Computed values

At the r2SCAN level, a (103)-oriented surface of As2 Ba2 Mn1 O2 Zn2 [I4/mmm] (outermost layer MnO, subsurface Ba) shows an electron work function of 2.3 eV.
At the r2SCAN level, a (010)-oriented surface of Ga9 Rh3 Sc2 [C2/c] shows an electron work function of 3.8 eV.